| Compound | Symmetry | Theory | Result |
|---|---|---|---|
| Mo2Rh5Pt5 | No. 12 | DFT (r2SCAN) | average QTAIM atomic volume of Mo 12.1 Å3; average QTAIM atomic volume of Rh 14.0 Å3; average QTAIM atomic volume of Pt 16.2 Å3 |
| TiV | No. 11 | DFT (r2SCAN) | average QTAIM atomic volume of Ti 14.2 Å3; average QTAIM atomic volume of V 17.5 Å3 |
| Ta3Nb4Ni6 | No. 166 | DFT (r2SCAN) | average QTAIM atomic volume of Ta 15.7 Å3; average QTAIM atomic volume of Nb 14.9 Å3; average QTAIM atomic volume of Ni 13.2 Å3 |
| Li2CaHfCl8 | P-1 | r2SCAN+rVV10 | average QTAIM atomic volume of Li 3.7 Å3; average QTAIM atomic volume of Ca 13.4 Å3; average QTAIM atomic volume of Hf 11.4 Å3; average QTAIM atomic volume of Cl 33.0 Å3 |